Computed values

crystal; method; remark; result
palladium(111) on top of zirconium silicate (101); r²SCAN+rVV10; this method failed a lab check: a work of adhesion's change between two substrates; "work of separation 1.24 J/m²; work of adhesion (at most twice the metal's surface energy) 1.24 J/m²; contact angle 110 degrees"
potassium manganese fluoride (100)/gallium arsenide (100) stack; r²SCAN+rVV10; -; "work of separation 0.828 J/m²; shortest distance across 1.99 Å; interface dipole -0.468 eV"
zinc fluoride (101)/bismuth oxytelluride (112) stack; r²SCAN+rVV10; -; "work of separation 0.398 J/m²; shortest distance across 2.58 Å; interface dipole 0.774 eV"
rhenium(0001) on top of B-ended ditantalum boride (001); r²SCAN+rVV10; -; "work of separation 5.51 J/m²; work of adhesion (at most twice the metal's surface energy) 5.51 J/m²; contact angle 44 degrees; spacing 1.57 Å"